Calculated properties

PET-MAD-S 1.6 (machine-learned potential) predicts that Pb2SeTe (space group R-3m) has a conventional cell volume (hexagonal axes, 12 atoms) of 388.6 Å³.

r2SCAN+rVV10 predicts that CoAu<sub>2</sub>Mo<sub>2</sub>Te<sub>5</sub> (space group P2<sub>1</sub>/m, #11) has a conventional cell volume (Z = 8) of 1851 Å³.

rev-vdW-DF2 gives TiSF (space group Pmmn, #59) a conventional cell volume (6 atoms) of 96.72 Å³ and a volume per atom of 16.12 Å³.

HSE06 gives TlCu<sub>3</sub>S<sub>2</sub> (space group P-3m1, #164) a conventional cell volume (6 atoms) of 148.4 Å³ and a volume per atom of 24.74 Å³.